Ti2TaMn (space group P4/mmm), (110) facet, 4.2 Å film by DFT-HSE06 → DOS within ~0.2 eV of E_F 0.665 states/eV per atom